Q: What does r²SCAN give for Sc3Ni2RuGa3 (space group P-62m)?
A: The bulk modulus is 126 GPa.

Q: What does r²SCAN give for MgCu8Zn2 (space group Immm)?
A: The bare plasma frequency ωpl is 7.26 eV, the rms Fermi velocity ⟨v_F²⟩^(1/2) is 9.64 ×10⁵ m/s, the ρ0λ product is 9.43 ×10⁻¹⁶ Ω m², the minimum plasma frequency is 6.92 eV, the maximum plasma frequency is 7.77 eV and the resistivity × MFP along the best axis is 8.80 ×10⁻¹⁶ Ω m².

Task: estimate the r²SCAN+rVV10 result for Cs2HfTe3 (space group Cmcm).
Answer: electron effective mass along the c axis 0.17 m_0, me*[100] 4.5 m_0 and electron m* (∥ b) 28 m_0

Q: What does r²SCAN give for Nb2Co2InSb (space group I-42d)?
A: The Nb 4d PDOS per atom integrated over occupied states is 4.3, the centroid of the occupied Nb 4d PDOS (E_VBM = 0) is -2.14 eV, the Co 3d PDOS per atom integrated over occupied states is 7.9, the centroid of the occupied Co 3d PDOS (E_VBM = 0) is -1.70 eV, the In 5s PDOS per atom integrated over occupied states is 1.1 and the centroid of the occupied In 5s PDOS (E_VBM = 0) is -6.11 eV.

Q: What does r²SCAN give for a hole trapped by its own lattice distortion in yttrium oxyorthosilicate (Y2SiO5) (space group P21/c)?
A: The energy gain of the trapped state over the delocalized state is 0.96 eV, the energy level above the valence band maximum is 2.60 eV and the lattice distortion energy is 1.64 eV.

Q: What does r²SCAN+U give for BiMn7O12 (space group Cm)?
A: The bare plasma frequency ωpl is 1.68 eV, the rms Fermi velocity ⟨v_F²⟩^(1/2) is 2.97 ×10⁵ m/s, the ρ0λ product is 56.6 ×10⁻¹⁶ Ω m², the minimum plasma frequency is 1.43 eV, the maximum plasma frequency is 1.86 eV and the resistivity × MFP along the best axis is 46.6 ×10⁻¹⁶ Ω m².

Q: What does GGA-PBEsol give for RbTlHgS2 (space group P2/c)?
A: The frequency of the highest optical mode at Γ in the computed cell is 351.7 cm⁻¹.

Task: estimate the r²SCAN result for Sr3MoO6 (space group P21/c).
Answer: shear modulus 52.0 GPa, elastic modulus (E) 136 GPa, Poisson coefficient 0.30, density ρ 5.14 g/cm³, inverse volume compressibility 116 GPa and AU 0.47

Task: estimate the r²SCAN+rVV10 result for an amorphous solid of 80.0% TeO2, 20.0% WO3 by moles (remark: a learned potential made the glass).
Answer: vibrational specific heat (harmonic, T = 500 K) 0.410 J g⁻¹ K⁻¹ and vibrational specific heat (harmonic, T = 600 K) 0.423 J g⁻¹ K⁻¹

Task: estimate the r²SCAN+rVV10 result for Ba2AgBiO6 (space group Fm-3m).
Answer: shear modulus 41 GPa and elastic modulus (E) 110 GPa

Task: estimate the r²SCAN result for Mg3Zr5 (space group Pmm2).
Answer: absorption cross section per unit volume of a small sphere in water from 400 to 700 nm 15 μm²/μm³ and absorption cross section per unit volume of a small sphere in water from 700 to 1350 nm 4.0 μm²/μm³

Task: estimate the r²SCAN result for the (100) facet of potassium strontium hexanitrocuprate(II) (K2SrCu(NO2)6) (space group Fmmm) (top layer half a layer of K2O4, then N).
Answer: surface energy σ 0.35 J/m2

Task: estimate the r²SCAN result for Fe3Rh2Pt (space group P4/mmm).
Answer: total magnetic moment per atom 0.00 Bohr magnetons per atom

Task: estimate the r²SCAN result for Sc6Cu5Ge (space group Immm).
Answer: interband imaginary permittivity ε″ at 3 eV 9.8 and interband imaginary permittivity ε″ at 5 eV 11

Task: estimate the r²SCAN+U result for CaMn3O6 (space group P21/c).
Answer: formation energy relative to the convex hull 5 meV per atom and density ρ 4.58 g/cm³

Q: What does r²SCAN shifted to the HSE06 gap + SOC give for Sr2NAt (space group R-3m)?
A: The ordinary refractive index at 589 nm is 2.55 and the refractive index at 589 nm for light polarized along c is 2.60.